Simulation summary

Ba3Ga4O9 in R-3m / r²SCAN / unit cell volume (hexagonal axes, 48 atoms): 610.7 Å³
cubic MnRh₃N in Pm-3m, No. 221 / r²SCAN / unit cell volume: 65.45 Å³ / number of atoms in the cell: 5
orthorhombic cadmium zirconate in Pnma, No. 62 / r2SCAN+D3(BJ)-ATM / unit cell volume: 251.1 Å³ / number of atoms in the cell: 20
orthorhombic zirconium titanate in Pmmm, No. 47 / rigid-ion Morse (force field) / unit cell volume: 141.0 Å³ / number of atoms in the cell: 12 / volume per atom: 11.75 Å³
orthorhombic KNa₂Bi in Pmmn, No. 59 / r²SCAN / unit cell volume (Z = 2): 281.8 Å³
orthorhombic Y₃Cu₆Sn₅ in Immm, No. 71 / r²SCAN / unit cell volume (28 atoms): 539.8 Å³ / volume per atom: 19.28 Å³
tetragonal NiZnAl₂ in P4/mmm, No. 123 / r²SCAN / unit cell volume (4 atoms): 54.04 Å³
orthorhombic RhGa₆ in Ccce, No. 68 / r²SCAN / unit cell volume: 467.9 Å³ / number of atoms in the cell: 28